| compound | symmetry | system | functional | remark | net magnetic moment μ [μ_B/atom] |
|---|---|---|---|---|---|
| FeCo3Ga2 intermetallic | P4/mmm | - | TM | - | 0.87 |
| hafnium aluminum carbide HfAl4C4 | P63mc | - | r²SCAN | - | 0.00 |
| chromium titanium aluminium carbide | P63/mmc | applied [11-20]–[0001] shear of +3.38% | AM05 | - | 0.23 |
| Ti3CrCN | Amm2 | two-up, one-down spin sequence | PBEsol | - | 0.02 |
| yttrium gold selenide Y2AuSe | R-3m | - | r²SCAN | - | 0.00 |
| K2TlUCl6 | C2/m | - | r2SCAN+U | - | 0.30 |
| VOs intermetallic | Pm-3m | - | r²SCAN | - | 0.37 |
| lithium uranium zirconium nitride Li14UZr6N14 | P-3 | - | r²SCAN | the magnetic order is undecided | 0.00 |